First-principles data

IrNi3Cu4 (Cmm2) was studied in r2SCAN meta-GGA, where its unit cell volume equals 184.8 Å³, its number of formula units Z equals 2 and its volume per atom equals 11.55 Å³. Within MEAM (force field), trititanium aluminide (I4/mmm) is found to have a unit cell volume of 135.9 Å³ and a number of formula units Z of 2. PdPu (Pnma) was studied in PET-OMat-S (machine-learned potential), where its unit cell volume (8 atoms) equals 184.1 Å³ and its volume per atom equals 23.02 Å³. Ni₅Fe (Cmmm) was studied in MEAM (force field), where its unit cell volume equals 133.6 Å³ and its number of formula units Z equals 2. Within CHGNet 0.3.0 (machine-learned potential), wurtzite lithium fluoride is found to have a unit cell volume of 42.43 Å³ and a number of atoms in the cell of 4. InCuNiPd (Pmmm) was studied in HSE06 hybrid DFT, where its unit cell volume equals 57.11 Å³ and its number of atoms in the cell equals 4. Within GGA-PBEsol, RhCoH₆ (R3̄) is found to have a unit cell volume (hexagonal axes, 24 atoms) of 138.9 Å³. NiSiO₄ (C2/m) was studied in r²SCAN+U, where its unit cell volume equals 1181 Å³ and its number of atoms in the cell equals 96. Within MACE-MPA-0 (machine-learned potential), Sb₂SC (P6₃/mmc) is found to have a unit cell volume (Z = 2) of 153.1 Å³. Within r²SCAN+rVV10, GaBa₂Te (Cmcm) is found to have a unit cell volume of 644.2 Å³, a number of atoms in the cell of 16 and a volume per atom of 40.26 Å³. Al2NP (R3m) was studied in DFT-LDA, where its unit cell volume (hexagonal axes, 12 atoms) equals 176.1 Å³. Within SOGGA, In₄AsSb₃ (I4̄2m) is found to have a unit cell volume of 521.2 Å³ and a number of atoms in the cell of 16.